| formula | space group | functional | result |
|---|---|---|---|
| monoclinic TiAlLaO$_5$ | No. 15 | r²SCAN | cell volume (32 atoms) 400.2 Å³; volume per atom 12.51 Å³ |
| orthorhombic AlTa$_3$C | No. 63 | r²SCAN | unit cell volume 295.4 Å³; number of atoms in the cell 20 |
| monoclinic BiAgBaTe$_3$ | No. 11 | HSE | unit-cell volume (Z = 2) 417.6 Å³ |
| triclinic CoLa$_2$SrO$_6$ | No. 2 | r2SCAN+U | unit cell volume (20 atoms) 296.2 Å³ |